DFT results

crystal  space group  theory  result
CoNi5  Cmmm  PBEsol+DMFT  electronic heat capacity coefficient γ 151.38 mJ/(mol K²)
Ni3Co3Te8  R-3m, no. 166  r²SCAN  energy above hull 0.0 meV/atom; cohesive energy 3.50 eV/atom; states at Fermi level 0.42 per eV per atom; unenhanced Sommerfeld coefficient 13.9 mJ/(mol K²); density 7.71 g/cm³; formation energy with spin-orbit coupling -0.191 eV/atom
Co5Ni  Amm2, no. 38  r²SCAN  energy above hull 25 meV/atom; cohesive energy 4.70 eV/atom; states at Fermi level 0.77 per eV per atom; unenhanced Sommerfeld coefficient 10.98 mJ/(mol K²); density 9.22 g/cm³
Zr2Co3Pt  R-3m, no. 166  r²SCAN  energy above hull 83 meV/atom; cohesive energy 5.67 eV/atom; states at Fermi level 0.80 per eV per atom; unenhanced Sommerfeld coefficient 11.34 mJ/(mol K²); density 10.18 g/cm³; formation energy with spin-orbit coupling -0.464 eV/atom